Formula  Symmetry  Theory  Result
Ni11Pt20Cu4Au4Zn3  C2/m  r²SCAN  cell volume 1170 Å³; number of formula units Z 2; volume per atom 13.93 Å³
C18H8O4  P21/c  HSE06+D3  cell volume 1233 Å³; number of atoms in the cell 120